First-principles data

A Li_Zn center in kesterite Ag₂ZnSnTe₄ (optimal growth conditions for forming the defect) was studied in r2SCAN+rVV10 with HSE06 band edges, where its defect formation energy at the valence band maximum (q = 0) equals 0.56 eV and its defect formation energy at the valence band maximum (q = -1) equals 0.60 eV.
MnPt4 [I4/m] was studied in DFT (r2SCAN), where its PDOS(E_F) of manganese 3d orbitals per eV per atom of Mn equals 0.23 and its PDOS(E_F) of platinum 5d orbitals per eV per atom of Pt equals 1.20.
Within PET-OMAD-S (machine-learned potential), Hf₂TaNb₃C₄ [C2] is found to have a Voigt–Reuss–Hill shear modulus of 141.7 GPa, a Hill Young's modulus E_H of 346.4 GPa, a maximum phonon frequency at Γ (simulation cell) of 672.5 1/cm, an excess enthalpy over a mechanical mixture of Immm HfNb₂C₂ and Immm HfTa₂C₂ of -1.913 meV/atom, a ν (Hill average) of 0.223 and a polycrystalline longitudinal sound velocity of 6.115 km/s.
Within DFT (r2SCAN), Cr₄RuC₄ [R3m] is found to have an incompressibility of 275 GPa.
LaSc2Ni9 [R-3m] was studied in DFT (r2SCAN), where its resistivity × MFP, worst axis equals 19.6 ×10⁻¹⁶ Ω m² and its current spin polarisation P equals 11 %.
Y₄ZrAl₅ [P4/mmm] was studied in DFT (r2SCAN), where its incompressibility equals 71 GPa.
TlScGeBr₆ [P312] was studied in r2SCAN+rVV10, where its CBM effective mass equals 7.10 m₀.
Within DFT (r2SCAN), BaTi₂O₅ [C2] is found to have a piezoelectric stress coefficient e_33 maximized over crystal orientation of 1.65 C/m², a longitudinal piezoelectric d constant maximised over direction of 9.9 pC/N, a highest shear-mode piezoelectric charge coefficient of 10.4 pC/N, a hydrostatic charge coefficient d_h (absolute value) of 3.9 pC/N, a highest longitudinal piezoelectric coefficient g of 37.7 mV m/N and a largest squared thickness coupling factor of 4.6 %.
Hole carriers in Cu₂BeSnTe₄ [I4̄] was studied in HSE06 + spin-orbit coupling, where its maximum power factor per unit relaxation time (PF/τ) for Seebeck magnitudes ≥ 100 μV/K at 600 K equals 16 ×10¹⁰ W/(m K² s).
Within r2SCAN+rVV10, monoclinic Nb₂Se₃ (101̄) deposited on tetragonal SrCu₂O₂ (100) (remark: this method failed a lab check: work of separation) is found to have a W_sep of 0.74 J/m^2.
La₂HfO₅ [Pnma] was studied in DFT (r2SCAN), where its one-dimensional r.m.s. amplitude of vibration of lanthanum atoms at 298 K equals 0.070 Å, its one-dimensional r.m.s. amplitude of vibration of hafnium atoms at 298 K equals 0.061 Å and its one-dimensional r.m.s. amplitude of vibration of oxygen atoms at 298 K equals 0.089 Å.
Within DFT (LDA), inyoite (CaB₃O₃(OH)₅·4H₂O) is found to have a cell parameter a of 7.988 Å, a cell length b of 11.686 Å, a cell parameter along the c axis of 10.240 Å and a unit-cell angle β of 114.84 degrees.